First-principles data

| Compound | Space group | Theory | Remark | Result |
|---|---|---|---|---|
| B4PN3 | P-43m | PBEsol | - | orientationally averaged effective hole mass (harmonic average) 0.415 m0; shear modulus (VRH average) 266.6 GPa; VRH-averaged elastic modulus E 611.5 GPa; frequency of the highest optical mode at Γ in the computed cell 1161 cm⁻¹; BP–BN mixing energy (F-43m endmembers as reference) 484.8 meV atom⁻¹; VRH Poisson's ratio 0.147 |
| 2H-ScCuO2 | - | AM05 | doubtful | orientationally averaged effective hole mass (harmonic average) 2.157 m0 |